compound, space group, functional, result
CeAg₃Cl₇, "Cm, no. 8", r2SCAN+rVV10, electron density of states mass 30 m_e; effective density of conduction states at 300 K 4e+21 per cm³; distance to the next conduction band 0.05 eV; hole mass 3.7 m_e; hole density of states mass 3.7 m_e; effective density of valence states at 300 K 1.8e+20 per cm³
KSmP₂S₇, "P2₁/c, no. 14", r2SCAN, electron density of states mass 6.4 m_e; effective density of conduction states at 300 K 4e+20 per cm³; distance to the next conduction band 0.00 eV; hole mass 3.8 m_e; hole density of states mass 5.8 m_e; effective density of valence states at 300 K 3.5e+20 per cm³
AcNiPuO6, P312, r2SCAN+U, electron density of states mass 18 m_e; effective density of conduction states at 300 K 1.9e+21 per cm³; distance to the next conduction band of its spin 0.00 eV; hole mass 4.8 m_e; hole density of states mass 7.4 m_e; effective density of valence states at 300 K 5e+20 per cm³
Sr₃Mn₂N₄, "Pnna, no. 52", r2SCAN, electron density of states mass 6.6 m_e; effective density of conduction states at 300 K 4.2e+20 per cm³; distance to the next conduction band of its spin 0.00 eV; hole mass 1.6 m_e; hole density of states mass 1.6 m_e; effective density of valence states at 300 K 5.2e+19 per cm³
RbK₂PuBr₆, "P2₁/c, no. 14", r2SCAN+rVV10, electron density of states mass 24 m_e; effective density of conduction states at 300 K 2.9e+21 per cm³; distance to the next conduction band of its spin 0.00 eV; distance to the conduction bottom of the other spin 1.66 eV; hole density of states mass 22 m_e; effective density of valence states at 300 K 2.6e+21 per cm³
inverse spinel nickel indium sulfide, "Imma, no. 74", r2SCAN, electron density of states mass 0.31 m_e; effective density of conduction states at 300 K 4.3e+18 per cm³; distance to the next conduction band of its spin 0.00 eV; hole mass 1.0 m_e; hole density of states mass 2.1 m_e; effective density of valence states at 300 K 7.6e+19 per cm³
Cs₂Pt₃USe₆, "Fmmm, no. 69", r2SCAN+rVV10, electron density of states mass 2.2 m_e; effective density of conduction states at 300 K 8e+19 per cm³; distance to the next conduction band of its spin 0.06 eV; distance to the conduction bottom of the other spin 0.62 eV; hole mass 4.1 m_e; hole density of states mass 2.1 m_e
C₁₂H₈N₆, "P2₁/c, no. 14", r2SCAN+rVV10, electron density of states mass 4.9 m_e; effective density of conduction states at 300 K 2.7e+20 per cm³; distance to the next conduction band 0.00 eV; hole mass 6.3 m_e; hole density of states mass 6.8 m_e; effective density of valence states at 300 K 4.5e+20 per cm³